Computed values

Crystal & Symmetry & Method & Result \\
\hline
monoclinic C$_{20}$H$_8$Br$_2$O$_2$ & P2$_1$/c & r2SCAN+rVV10 & shortest C–H distance 1.08 Å; shortest C–O distance 1.22 Å; distance between nearest carbon atoms 1.38 Å; shortest C–Br distance 1.90 Å \\
K3LaSc2Te6 & C2/m & r2SCAN+rVV10 & shortest Sc–Te distance 2.97 Å; shortest La–Te distance 3.19 Å; shortest K–Te distance 3.37 Å \\